DFT results

Ca4SeS3 [Pm-3m]
functional: PET-OMAD-S (machine-learned potential)
polycrystalline shear modulus in the Voigt-Reuss-Hill approximation: 38.53 GPa
Hill-averaged Young's modulus: 94.49 GPa
max. Γ phonon freq. (computed cell): 234.9 cm⁻¹
energy of mixing ΔE_mix (reference states: CaS and CaSe, both in space group Fm-3m): 11.89 meV/atom
ν_VRH: 0.226
longitudinal wave velocity of the polycrystalline aggregate: 6.005 km/s

2H-SiC, -1.6% biaxial strain in the (11-20) plane
functional: PBEsol
polycrystalline shear modulus in the Voigt-Reuss-Hill approximation: 187.9 GPa
Hill-averaged Young's modulus: 449.4 GPa
E_strained − E_unstrained: 9.578 meV/atom
half-trace of the in-plane stress tensor (compression negative): -9.188 GPa
ν_VRH: 0.196
measured: unstrained SiC (α, P63mc): shear modulus = 191 GPa (polycrystal, dynamic resonance), Young's modulus = 410 GPa (ceramic of density 3.10 g/cm3), Poisson's ratio = 0.14

ZrSiC2 [P3m1], -1.5% biaxial strain in the (0001) plane
functional: PBEsol
polycrystalline shear modulus in the Voigt-Reuss-Hill approximation: 46.60 GPa
Hill-averaged Young's modulus: 128.3 GPa
elastic stiffness constant C11: 289.4 GPa
elastic stiffness constant C12: 93.70 GPa
elastic stiffness constant C13: 135.1 GPa

KH (potassium hydride) [Fm-3m]
functional: PBE
polycrystalline shear modulus in the Voigt-Reuss-Hill approximation: 10.59 GPa
Hill-averaged Young's modulus: 25.33 GPa
elastic stiffness constant C11: 28.55 GPa
elastic stiffness constant C12: 6.51 GPa
elastic stiffness constant C44: 10.32 GPa